Calculated properties

crystal & space group & system & theory & longest distance from Zr to its first shell of neighbours [Å] & strain normal to the (010) plane [%] \\
\hline
calcium zirconium oxide & Cm & (010) in-plane biaxial strain of -2.4% & r2SCAN & 2.261 & 2.190 \\